DFT results

[DFT (r2SCAN)] BaSr6Mg (Amm2): Ba 5d partial density of states at the Fermi level per eV per Ba atom = 0.91, Sr 4d partial density of states at the Fermi level per eV per Sr atom = 0.62
[DFT (r2SCAN)] tetragonal Ta2WB2 (tantalum tungsten boride) (P4/mbm, tetragonal): Ta 5d partial density of states at the Fermi level per eV per Ta atom = 0.19, W 5d partial density of states at the Fermi level per eV per W atom = 0.38, B 2p partial density of states at the Fermi level per eV per B atom = 0.063
[DFT (r2SCAN)] cubic Sr3Pt4Ga4 intermetallic (I-43m, cubic): Sr 4d partial density of states at the Fermi level per eV per Sr atom = 0.25, Pt 5d partial density of states at the Fermi level per eV per Pt atom = 0.17, Ga 4s partial density of states at the Fermi level per eV per Ga atom = 0.061, Ga 4p partial density of states at the Fermi level per eV per Ga atom = 0.34
[DFT (r2SCAN)] orthorhombic Cu4Au4Zn3 intermetallic (Immm, orthorhombic): Cu 3d partial density of states at the Fermi level per eV per Cu atom = 0.090, Au 5d partial density of states at the Fermi level per eV per Au atom = 0.068, Zn 3d partial density of states at the Fermi level per eV per Zn atom = 0.007
[DFT (r2SCAN)] orthorhombic HfTi2IrAu2Al3 (Amm2, orthorhombic): Hf 5d partial density of states at the Fermi level per eV per Hf atom = 0.72, Ti 3d partial density of states at the Fermi level per eV per Ti atom = 1.17, Ir 5d partial density of states at the Fermi level per eV per Ir atom = 0.26, Au 5d partial density of states at the Fermi level per eV per Au atom = 0.12, Al 3p partial density of states at the Fermi level per eV per Al atom = 0.26
[DFT (r2SCAN)] tetragonal Fe2PdPt4Cu intermetallic (P4mm, tetragonal): Fe 3d partial density of states at the Fermi level per eV per Fe atom = 0.78, Pd 4d partial density of states at the Fermi level per eV per Pd atom = 0.99, Pt 5d partial density of states at the Fermi level per eV per Pt atom = 0.53, Cu 3d partial density of states at the Fermi level per eV per Cu atom = 0.29
[DFT (r2SCAN)] orthorhombic NiPd3As2 (nickel palladium arsenide) (Ibam, orthorhombic): Ni 3d partial density of states at the Fermi level per eV per Ni atom = 0.85, Pd 4d partial density of states at the Fermi level per eV per Pd atom = 0.42, As 4s partial density of states at the Fermi level per eV per As atom = 0.12, As 4p partial density of states at the Fermi level per eV per As atom = 0.59
[DFT (r2SCAN)] tetragonal LaCu4 intermetallic (I-4m2, tetragonal): La 5d partial density of states at the Fermi level per eV per La atom = 0.97, La 4f partial density of states at the Fermi level per eV per La atom = 0.086, Cu 3d partial density of states at the Fermi level per eV per Cu atom = 0.086
[DFT (r2SCAN)] tetragonal TmTiGe (thulium titanium germanide) (P4/nmm, tetragonal): Tm 5d partial density of states at the Fermi level per eV per Tm atom = 0.52, Ti 3d partial density of states at the Fermi level per eV per Ti atom = 0.49, Ge 4s partial density of states at the Fermi level per eV per Ge atom = 0.006, Ge 4p partial density of states at the Fermi level per eV per Ge atom = 0.093
[DFT (r2SCAN)] tetragonal SrPd9Ga2 intermetallic (I41/amd, tetragonal): Sr 4d partial density of states at the Fermi level per eV per Sr atom = 0.20, Pd 4d partial density of states at the Fermi level per eV per Pd atom = 0.36, Ga 4s partial density of states at the Fermi level per eV per Ga atom = 0.11, Ga 4p partial density of states at the Fermi level per eV per Ga atom = 0.18
[r2SCAN+rVV10] orthorhombic SrIrSb2 (strontium iridium antimonide) (Cmcm, orthorhombic): Sr 4d partial density of states at the Fermi level per eV per Sr atom = 0.25, Ir 5d partial density of states at the Fermi level per eV per Ir atom = 0.44, Sb 5s partial density of states at the Fermi level per eV per Sb atom = 0.042, Sb 5p partial density of states at the Fermi level per eV per Sb atom = 0.33
[DFT (r2SCAN)] HoMg (Pm-3m): Ho 5d partial density of states at the Fermi level per eV per Ho atom = 1.82
[DFT (r2SCAN)] orthorhombic SrPdAl3 intermetallic (Cmcm, orthorhombic): Sr 4d partial density of states at the Fermi level per eV per Sr atom = 0.32, Pd 4d partial density of states at the Fermi level per eV per Pd atom = 0.14, Al 3p partial density of states at the Fermi level per eV per Al atom = 0.26
[DFT (r2SCAN)] tetragonal MgMo2Si2 (magnesium molybdenum silicide) (P4/mbm, tetragonal): Mo 4d partial density of states at the Fermi level per eV per Mo atom = 0.30, Si 3p partial density of states at the Fermi level per eV per Si atom = 0.039
[DFT (r2SCAN)] trigonal Mg2Ti4CN (P-3m1, trigonal): Ti 3d partial density of states at the Fermi level per eV per Ti atom = 0.90, C 2p partial density of states at the Fermi level per eV per C atom = 0.065, N 2p partial density of states at the Fermi level per eV per N atom = 0.082
[DFT (r2SCAN)] cubic Ti2IrPd intermetallic (Fm-3m, cubic): Ti 3d partial density of states at the Fermi level per eV per Ti atom = 1.24, Ir 5d partial density of states at the Fermi level per eV per Ir atom = 0.26, Pd 4d partial density of states at the Fermi level per eV per Pd atom = 0.41
[DFT (r2SCAN)] monoclinic W2Ni8Pt intermetallic (C2/m, monoclinic): W 5d partial density of states at the Fermi level per eV per W atom = 0.56, Ni 3d partial density of states at the Fermi level per eV per Ni atom = 0.72, Pt 5d partial density of states at the Fermi level per eV per Pt atom = 0.37
[DFT (r2SCAN)] orthorhombic Ca2CuP (calcium copper phosphide) (Amm2, orthorhombic): Ca 3d partial density of states at the Fermi level per eV per Ca atom = 0.28, Cu 3d partial density of states at the Fermi level per eV per Cu atom = 0.046, P 3p partial density of states at the Fermi level per eV per P atom = 0.21
[r2SCAN+rVV10] orthorhombic CsYbInTe3 (cesium ytterbium indium telluride) (Cmcm, orthorhombic): Yb 5d partial density of states at the Fermi level per eV per Yb atom = 0.025, Yb 4f partial density of states at the Fermi level per eV per Yb atom = 2.94, In 5s partial density of states at the Fermi level per eV per In atom = 0.13, In 5p partial density of states at the Fermi level per eV per In atom = 0.042, Te 5s partial density of states at the Fermi level per eV per Te atom = 0.006, Te 5p partial density of states at the Fermi level per eV per Te atom = 0.050
[r2SCAN+rVV10] orthorhombic Ba2MnInTe5 (barium manganese indium telluride) (Cmc21, orthorhombic): Ba 5d partial density of states at the Fermi level per eV per Ba atom = 0.056, Mn 3d partial density of states at the Fermi level per eV per Mn atom = 0.21, In 5s partial density of states at the Fermi level per eV per In atom = 0.002, In 5p partial density of states at the Fermi level per eV per In atom = 0.021, Te 5s partial density of states at the Fermi level per eV per Te atom = 0.006, Te 5p partial density of states at the Fermi level per eV per Te atom = 0.37
[DFT (r2SCAN)] rhombohedral Zr4RhCu3 intermetallic (R-3m, rhombohedral): Zr 4d partial density of states at the Fermi level per eV per Zr atom = 1.23, Rh 4d partial density of states at the Fermi level per eV per Rh atom = 0.28, Cu 3d partial density of states at the Fermi level per eV per Cu atom = 0.21
[DFT (r2SCAN)] hexagonal Zr3RhPt2Zn3 intermetallic (P-62m, hexagonal): Zr 4d partial density of states at the Fermi level per eV per Zr atom = 1.01, Rh 4d partial density of states at the Fermi level per eV per Rh atom = 0.48, Pt 5d partial density of states at the Fermi level per eV per Pt atom = 0.17, Zn 3d partial density of states at the Fermi level per eV per Zn atom = 0.011
[DFT (r2SCAN)] SrAg4Sn2 (P42/mnm): Sr 4d partial density of states at the Fermi level per eV per Sr atom = 0.54, Ag 4d partial density of states at the Fermi level per eV per Ag atom = 0.090, Sn 5s partial density of states at the Fermi level per eV per Sn atom = 0.032, Sn 5p partial density of states at the Fermi level per eV per Sn atom = 1.05
[DFT (r2SCAN)] Hf3P2 (Pnma): Hf 5d partial density of states at the Fermi level per eV per Hf atom = 0.59, P 3p partial density of states at the Fermi level per eV per P atom = 0.072